DFT results

r²SCAN+rVV10 gives monoclinic Eu2NaTe3 [C2/c, monoclinic] a partial DOS of Eu 5d states at E_F per eV and Eu atom of 0.085, a partial DOS of Eu 4f states at E_F per eV and Eu atom of 2.47, a partial DOS of Te 5s states at E_F per eV and Te atom of 0.005 and a partial DOS of Te 5p states at E_F per eV and Te atom of 0.32.